Simulation summary

crystal	space group	case	method	remark	result
Mg2Si	Fm-3m	-2% biaxial strain in the (111) plane	LAK	-	energy difference ΔE with respect to the unstrained lattice 8.335 meV/atom; avg. in-plane stress (+ = tension) -3.295 GPa
Cu2CdSnSSe3	Cm	+3% uniaxial strain along [010], other dimensions held	DFT (LDA)	-	energy difference ΔE with respect to the unstrained lattice 6.688 meV/atom; uniaxial stress σ (positive in tension) 3.306 GPa
orthorhombic PdAg₂O₂	Immm	biaxially strained by +1% in the (010) plane	PET-MAD-S 1.6 (machine-learned potential)	-	energy difference ΔE with respect to the unstrained lattice 0.977 meV/atom; avg. in-plane stress (+ = tension) 1.140 GPa
orthorhombic BiCoS	Pmn2₁	biaxially strained by +1.5% in the (010) plane	SevenNet-l3i5 (machine-learned potential)	-	energy difference ΔE with respect to the unstrained lattice 3.001 meV/atom; avg. in-plane stress (+ = tension) 1.736 GPa
tetragonal ordered In₀.₅Ga₀.₅Te	I4/mcm	uniaxial strain ∥ [100]: -0.5%	BEEF-vdW	-	energy difference ΔE with respect to the unstrained lattice 0.076 meV/atom; uniaxial stress σ (positive in tension) -0.115 GPa
cubic NiGe	P2₁3	uniaxial strain ∥ [111]: +2%	DFT (r2SCAN)	-	energy difference ΔE with respect to the unstrained lattice 2.183 meV/atom; uniaxial stress σ (positive in tension) 2.538 GPa
rhombohedral Al₈PtCoMo₂	R3	biaxially strained by -3% in the (101̄0) plane	PET-OMat-S (machine-learned potential)	-	energy difference ΔE with respect to the unstrained lattice 24.71 meV/atom; avg. in-plane stress (+ = tension) -8.778 GPa
tetragonal SnNi₈	I4/mmm	(001) plane strained biaxially by +3%, remaining dimensions unchanged	SevenNet-l3i5 (machine-learned potential)	-	energy difference ΔE with respect to the unstrained lattice 22.90 meV/atom; avg. in-plane stress (+ = tension) 9.601 GPa
MgCdPd3Si	R3m	+1.6% uniaxial strain along [1-100], other dimensions held	MACE-MPA-0 (machine-learned potential)	-	energy difference ΔE with respect to the unstrained lattice 2.237 meV/atom; uniaxial stress σ (positive in tension) 2.667 GPa
tetragonal Ni₂YSi₂	I4/mmm	biaxially strained by +1% in the (110) plane	PET-OMAD-S (machine-learned potential)	-	energy difference ΔE with respect to the unstrained lattice 1.864 meV/atom; avg. in-plane stress (+ = tension) 2.057 GPa
chalcopyrite SnZnAs₂	I4̄2d	biaxially strained by -1.5% in the (001) plane	DFT (r2SCAN)	-	energy difference ΔE with respect to the unstrained lattice 3.693 meV/atom; avg. in-plane stress (+ = tension) -1.537 GPa
orthorhombic Cd₄PbSe₅	Imm2	shear strain of +3.6% between the [100] and [010] directions	DFT (PBEsol)	-	energy difference ΔE with respect to the unstrained lattice 0.777 meV/atom; τ 0.231 GPa
tetragonal BiAgOSe	P4/nmm	biaxially strained by -3% in the (110) plane	SevenNet-l3i5+D3(BJ) (machine-learned potential)	-	energy difference ΔE with respect to the unstrained lattice 14.54 meV/atom; avg. in-plane stress (+ = tension) -4.334 GPa
orthorhombic TiO₂	Pna2₁	uniaxial strain ∥ [010]: -2%	Buckingham (force field)	-	energy difference ΔE with respect to the unstrained lattice 0.472 meV/atom; uniaxial stress σ (positive in tension) -0.281 GPa
tetragonal ordered RhPdSb₀.₅As₀.₅	P4mm	uniaxial strain ∥ [110]: -2%	MACE-MPA-0 (machine-learned potential)	-	energy difference ΔE with respect to the unstrained lattice 3.034 meV/atom; uniaxial stress σ (positive in tension) -2.979 GPa
rhombohedral SnGeBi₂Te₅	R3m	uniaxial strain ∥ [11̄00]: +2.4%	rVV10	-	energy difference ΔE with respect to the unstrained lattice 2.648 meV/atom; uniaxial stress σ (positive in tension) 1.012 GPa
L21 AlCo₂Ti	-	biaxially strained by +1.2% in the (001) plane	EAM (force field)	-	energy difference ΔE with respect to the unstrained lattice -0.212 meV/atom; avg. in-plane stress (+ = tension) -0.092 GPa
orthorhombic Sn₂Rh	Cmce	uniaxial strain ∥ [100]: -1%	DFT (PBEsol)	-	energy difference ΔE with respect to the unstrained lattice 0.908 meV/atom; uniaxial stress σ (positive in tension) -1.386 GPa
orthorhombic SbSeI	Pnma	biaxially strained by +2.25% in the (001) plane	r²SCAN+D3(BJ)	-	energy difference ΔE with respect to the unstrained lattice 3.780 meV/atom; avg. in-plane stress (+ = tension) 0.826 GPa
HfZrGe2O8	I-4m2	-1.5% biaxial strain in the (100) plane	DFT (PBEsol)	-	energy difference ΔE with respect to the unstrained lattice 8.212 meV/atom; avg. in-plane stress (+ = tension) -7.719 GPa
trigonal PbGaIO₆	P312	biaxially strained by +1% in the (0001) plane	DFT (r2SCAN)	-	energy difference ΔE with respect to the unstrained lattice 2.262 meV/atom; avg. in-plane stress (+ = tension) 2.589 GPa
trigonal ordered AlAs₀.₅Sb₀.₅	P3m1	biaxially strained by -2.4% in the (101̄0) plane	DFT (PBEsol)	-	energy difference ΔE with respect to the unstrained lattice 11.91 meV/atom; avg. in-plane stress (+ = tension) -3.071 GPa
trigonal AlAgS₂	P3m1	biaxially strained by +0.5% in the (101̄0) plane	DFT (PBEsol)	-	energy difference ΔE with respect to the unstrained lattice 0.462 meV/atom; avg. in-plane stress (+ = tension) 0.886 GPa
orthorhombic Li₂SiO₃	Cmc2₁	+3.6% axial strain along [010] at fixed cross-section	PET-MAD-S 1.6+D3(BJ) (machine-learned potential)	-	energy difference ΔE with respect to the unstrained lattice 5.518 meV/atom; uniaxial stress σ (positive in tension) 4.959 GPa
trigonal PtSSe	P3m1	biaxially strained by -3% in the (0001) plane	rev-vdW-DF2	-	energy difference ΔE with respect to the unstrained lattice 18.81 meV/atom; avg. in-plane stress (+ = tension) -5.079 GPa
open-framework Si (Si24)	Cmcm	biaxially strained by +1% in the (010) plane	SCAN+rVV10	-	energy difference ΔE with respect to the unstrained lattice 2.413 meV/atom; avg. in-plane stress (+ = tension) 1.837 GPa
Cu2SiS3	Cmc21	+2% uniaxial strain along [100]	SevenNet-l3i5 (machine-learned potential)	-	energy difference ΔE with respect to the unstrained lattice 1.775 meV/atom; uniaxial stress σ (positive in tension) 1.612 GPa
monoclinic PdTlRbF₃Br	Pm	biaxially strained by -1% in the (001) plane	DFT (r2SCAN)	-	energy difference ΔE with respect to the unstrained lattice 0.688 meV/atom; avg. in-plane stress (+ = tension) -0.498 GPa
orthorhombic Al₃P₂As	Imm2	(100) plane strained biaxially by +1.5%, remaining dimensions unchanged	optB88-vdW	-	energy difference ΔE with respect to the unstrained lattice 5.591 meV/atom; avg. in-plane stress (+ = tension) 2.700 GPa
alpha-HgS	-	(112̄0) plane strained biaxially by +1.6%, remaining dimensions unchanged	PBEsol+D3	-	energy difference ΔE with respect to the unstrained lattice 5.263 meV/atom; avg. in-plane stress (+ = tension) 2.471 GPa
orthorhombic ordered MgS₀.₆Se₀.₂Te₀.₂	Imm2	shear strain of +4.5% between the [100] and [010] directions	r²SCAN+D3(BJ)+SOC	-	energy difference ΔE with respect to the unstrained lattice 1.901 meV/atom; τ 0.544 GPa
triclinic PtNi₃La₄O₁₀	P1̄	biaxially strained by -1% in the (001) plane	DFT (PBEsol)	doubtful	energy difference ΔE with respect to the unstrained lattice 2.637 meV/atom; avg. in-plane stress (+ = tension) -3.210 GPa